Compound & Symmetry & Functional & Result \\
\hline
Mg3VO4 & Pm-3m & r2SCAN+U & gap slope with pressure 33.5 meV/GPa; calculated gap slope with log volume -5.75 eV; calculated least direct gap slope with log volume -7.12 eV; log moment slope with log volume 0.16; hydrostatic bulk modulus 172 GPa \\
CsCrCl3 & C2/c & r2SCAN+U+rVV10 & gap slope with pressure -74.9 meV/GPa; calculated gap slope with log volume 1.44 eV; calculated least direct gap slope with log volume 1.22 eV; log moment slope with log volume 0.08; hydrostatic bulk modulus 19.3 GPa \\
Ba4GeAs4 & P-43n & r2SCAN+rVV10 & gap slope with pressure -13.9 meV/GPa; calculated gap slope with log volume 0.57 eV; calculated least direct gap slope with log volume 0.71 eV; hydrostatic bulk modulus 41.0 GPa \\
SrNb3O7N & Cm & r2SCAN meta-GGA & gap slope with pressure -6.8 meV/GPa; calculated gap slope with log volume 0.79 eV; calculated least direct gap slope with log volume 0.31 eV; hydrostatic bulk modulus 117 GPa \\
Mn7(HPO4)4(PO4)2 & P-1 & r2SCAN+U & gap slope with pressure -4.7 meV/GPa; calculated gap slope with log volume 0.45 eV; calculated least direct gap slope with log volume -0.43 eV; log moment slope with log volume 0.04; hydrostatic bulk modulus 95.0 GPa \\
Li3VO4·8H2O & P1 & r2SCAN+rVV10 & gap slope with pressure 15.7 meV/GPa; calculated gap slope with log volume -0.67 eV; calculated least direct gap slope with log volume -0.66 eV; hydrostatic bulk modulus 42.7 GPa \\
strontium tantalum oxynitride (SrTaO2N) & C2221 & r2SCAN meta-GGA & gap slope with pressure 14.3 meV/GPa; calculated gap slope with log volume -2.67 eV; calculated least direct gap slope with log volume -4.11 eV; hydrostatic bulk modulus 187 GPa \\
SbO2H5Cl6 & C2/c & r2SCAN+rVV10 & gap slope with pressure -78.7 meV/GPa; calculated gap slope with log volume 1.04 eV; calculated least direct gap slope with log volume 1.04 eV; hydrostatic bulk modulus 13.2 GPa \\
Li13P4N10Br3 & Fm-3m & r2SCAN meta-GGA & gap slope with pressure 61.6 meV/GPa; calculated gap slope with log volume -4.25 eV; calculated least direct gap slope with log volume -4.57 eV; hydrostatic bulk modulus 69.0 GPa \\
zinc chromate (ZnCrO4) & Cmcm & r2SCAN meta-GGA & gap slope with pressure -20.9 meV/GPa; calculated gap slope with log volume 1.56 eV; calculated least direct gap slope with log volume 1.56 eV; hydrostatic bulk modulus 74.3 GPa \\
Cs2PaSeI5 & I4mm & r2SCAN+rVV10 & gap slope with pressure -28.3 meV/GPa; calculated gap slope with log volume 0.38 eV; calculated least direct gap slope with log volume 0.38 eV; hydrostatic bulk modulus 13.6 GPa \\
ordered Hg0.5Cd0.5Se & P3m1 & r2SCAN+rVV10 & gap slope with pressure 28.4 meV/GPa; calculated gap slope with log volume -1.52 eV; calculated least direct gap slope with log volume -1.52 eV; hydrostatic bulk modulus 53.4 GPa \\
Cs4(HSeO4)2(H3AsO4)(SeO4) & P21 & r2SCAN meta-GGA & gap slope with pressure 38.6 meV/GPa; calculated gap slope with log volume -0.71 eV; calculated least direct gap slope with log volume -0.71 eV; hydrostatic bulk modulus 18.5 GPa \\
C9H16B9NO & P-1 & r2SCAN+rVV10 & gap slope with pressure -21.1 meV/GPa; calculated gap slope with log volume 0.23 eV; calculated least direct gap slope with log volume 0.15 eV; hydrostatic bulk modulus 10.9 GPa \\
Tl2Nb6VCl18 & R-3 & r2SCAN+U & gap slope with pressure -17.0 meV/GPa; calculated gap slope with log volume 0.55 eV; calculated least direct gap slope with log volume 0.41 eV; log moment slope with log volume -0.02; hydrostatic bulk modulus 32.4 GPa \\
Ca2LaSbO6 & P21/c & r2SCAN meta-GGA & gap slope with pressure 24.1 meV/GPa; calculated gap slope with log volume -3.14 eV; calculated least direct gap slope with log volume -4.55 eV; hydrostatic bulk modulus 130 GPa \\
AgWO4 & P2/c & r2SCAN meta-GGA & gap slope with pressure -4.6 meV/GPa; calculated gap slope with log volume 0.46 eV; calculated least direct gap slope with log volume 1.03 eV; log moment slope with log volume -0.10; hydrostatic bulk modulus 98.6 GPa \\
C18H22N4O6 & P-1 & r2SCAN+rVV10 & gap slope with pressure -120 meV/GPa; calculated gap slope with log volume 1.64 eV; calculated least direct gap slope with log volume 1.36 eV; hydrostatic bulk modulus 13.6 GPa \\
Al2Se3 & I41md & r2SCAN+rVV10 & gap slope with pressure -79.9 meV/GPa; calculated gap slope with log volume 2.31 eV; calculated least direct gap slope with log volume 2.31 eV; hydrostatic bulk modulus 28.9 GPa \\
ordered Cs2Se0.5S0.5 & P4/mmm & r2SCAN+rVV10 & gap slope with pressure 124 meV/GPa; calculated gap slope with log volume -1.92 eV; calculated least direct gap slope with log volume -1.81 eV; hydrostatic bulk modulus 15.6 GPa \\
Ca4P6O19 & P-1 & r2SCAN meta-GGA & gap slope with pressure 63.7 meV/GPa; calculated gap slope with log volume -4.36 eV; calculated least direct gap slope with log volume -4.33 eV; hydrostatic bulk modulus 68.5 GPa \\
Sr4Ca4Mn7TiO24 & Cm & r2SCAN+U & gap slope with pressure 24.1 meV/GPa; calculated gap slope with log volume -4.57 eV; calculated least direct gap slope with log volume -4.54 eV; log moment slope with log volume 0.49; hydrostatic bulk modulus 190 GPa \\
Cu3VSeS3 & R3m & r2SCAN meta-GGA & gap slope with pressure 9.8 meV/GPa; calculated gap slope with log volume -0.44 eV; calculated least direct gap slope with log volume -1.09 eV; hydrostatic bulk modulus 45.2 GPa \\
CuFe2InSe4 & I-42m & r2SCAN meta-GGA & gap slope with pressure -14.0 meV/GPa; calculated gap slope with log volume 0.85 eV; calculated least direct gap slope with log volume 0.32 eV; log moment slope with log volume 0.31; hydrostatic bulk modulus 61.1 GPa \\